Calculated properties

According to r²SCAN, the (0 0 1) facet of α-BaZn2As2 (As-terminated, with Zn beneath) has a direction-averaged surface stress (tensile positive) of 1.0 N/m.
According to r²SCAN, HfZrNi2Cu2In2 [P-4m2] has a G of 59.1 GPa, a modulus of elasticity of 156 GPa, a Poisson ratio (ν) of 0.32, a crystallographic density D_x of 9.86 g/cm^3, a hydrostatic bulk modulus of 145 GPa and an elastic anisotropy (universal index) of 0.91.
At the r²SCAN level, TlLa2NpO8 [P2/m] shows a formation enthalpy of -2.75 eV atom⁻¹.
At the r2SCAN+rVV10 level, LiTaO3 [R-3c] shows a crystallographic density D_x of 7.44 g/cm^3, an energy above the lowest-energy combination of other phases of 18 meV atom⁻¹ and a cohesion energy of 6.67 eV atom⁻¹. In the lab, LiTaO3 (3m, R3c) shows a density of 7.45 g/cm³ (single crystal).